Computed values

Q: What does r2SCAN give for Cd3Au2Zn [P4/mmm]?
A: The volume of the conventional unit cell is 112.1 Å³, the number of atoms in the cell is 6 and the volume per atom is 18.68 Å³.

Q: What does PET-OMat-S (machine-learned potential) give for tetragonal Cu5Li4 [No. 139]?
A: The volume of the conventional unit cell (Z = 2) is 227.5 Å³.

Q: What does PET-OMAD-S (machine-learned potential) give for Ta3Sb [Pm-3n]?
A: The volume of the unit cell (Z = 2) is 143.8 Å³.

Q: What does AM05 give for cubic BaTiO3 [Pm-3m]?
A: The unit cell volume (5 atoms) is 62.85 Å³ and the volume per atom is 12.57 Å³.

Task: estimate the r2SCAN+rVV10 result for orthorhombic (ClOF2)(PF6) [No. 33].
Answer: volume of the conventional unit cell 550.9 Å³ and number of atoms in the cell 44

Q: What does PET-OMat-S (machine-learned potential) give for chlorargyrite (silver monochloride)?
A: The unit cell volume (8 atoms) is 175.9 Å³.

Q: What does PBEsol give for rhombohedral ZrAg [No. 166]?
A: The unit cell volume (hexagonal axes) is 115.2 Å³ and the number of formula units Z is 3.

Q: What does r2SCAN give for KNa3Cl4 [Pm-3m]?
A: The volume of the conventional unit cell is 199.8 Å³, the number of atoms in the cell is 8 and the volume per atom is 24.97 Å³.

Task: estimate the PBE result for rock-salt scandium monoantimonide [No. 225].
Answer: unit cell volume (8 atoms) 204.4 Å³

Task: estimate the r2SCAN result for In2Ga5N5Sb2 [R3m].
Answer: cell volume V (hexagonal axes) 694.8 Å³ and number of formula units Z 3

Task: estimate the PBEsol result for CuAu-ordered Ga2AsP [P-4m2].
Answer: unit cell volume 85.32 Å³, number of formula units Z 1 and volume per atom 21.33 Å³

Q: What does r2SCAN+rVV10 give for RbTiO(AsO4) [Pna21]?
A: The cell volume V (Z = 8) is 943.4 Å³.